First-principles data

Compound; Space group; System; Functional; Photon energy at which the absorption coefficient reaches 1 μm⁻¹ [eV]
GaSiO3; P1, no. 1; gap: HSE06, wavelength: 248, thickness: 500; r²SCAN with independent particles and HSE06's gap, where absorption reaches 1 per μm; 4.82
CaCrSb; P4/nmm, no. 129; gap: HSE06, wavelength: 589, thickness: 500; r²SCAN+rVV10 with independent particles and HSE06's gap, where absorption reaches 1 per μm; 0.63